With r2SCAN+D3(BJ), we obtain for C10Br8 in P21/c a conventional cell volume (36 atoms) of 768.8 Å³.
Calculations on HLiO₆V₂ in P2/c, monoclinic with r2SCAN+rVV10 yield a cell volume V of 199.8 Å³ and a number of atoms in the cell of 20.
Calculations on AlSb in Cm, monoclinic with r2SCAN meta-GGA yield a cell volume of 307.0 Å³ and a number of formula units Z of 6.
With r2SCAN meta-GGA, we obtain for HfVF6 in R-3 a unit-cell volume (hexagonal axes) of 389.0 Å³ and a number of formula units Z of 3.
Calculations on AlAsGaSb in Pmm2, orthorhombic with r2SCAN meta-GGA yield a volume of the conventional unit cell (4 atoms) of 103.8 Å³.
With PET-OMat-S (machine-learned potential), we obtain for Ag₅AuSn₂ in Pm, monoclinic a unit cell volume of 155.8 Å³ and a number of formula units Z of 1.
Calculations on Co₂Ge₂PdPt in P3m1, trigonal with HSE06 hybrid DFT yield a unit cell volume (6 atoms) of 80.82 Å³.
Calculations on BaMgSi in P4/nmm, tetragonal with r2SCAN meta-GGA yield a volume of the conventional unit cell (6 atoms) of 169.9 Å³.
Calculations on As₃Ir₆SiSr in P6̄m2, hexagonal with r2SCAN meta-GGA yield a unit-cell volume of 173.2 Å³ and a number of atoms in the cell of 11.
Calculations on Rh2CuInB in P4/mmm with OFR2 yield a cell volume (5 atoms) of 66.98 Å³.
Calculations on AsGa₂N in P3m1, trigonal with SOGGA11 yield a unit cell volume of 133.2 Å³ and a number of formula units Z of 2.
Calculations on A15 GaV₃ in Pm3̄n, cubic with MACE-MPA-0 (machine-learned potential) yield a conventional cell volume (8 atoms) of 109.3 Å³.
Calculations on Ti₂W₃ in R3̄m, rhombohedral with DFT-LDA yield a unit-cell volume (hexagonal axes, Z = 3) of 229.4 Å³.
Calculations on GeVZr in I4/mmm, tetragonal with PET-OMat-S (machine-learned potential) yield a unit cell volume (Z = 4) of 204.0 Å³.
With SCAN, we obtain for Ba₂O₄Ti in I4/mmm, tetragonal a unit cell volume (14 atoms) of 215.5 Å³ and a volume per atom of 15.39 Å³.
With r2SCAN meta-GGA, we obtain for Sc4Be3Ge4 in R3m a unit cell volume (hexagonal axes) of 543.5 Å³, a number of atoms in the cell of 33 and a volume per atom of 16.47 Å³.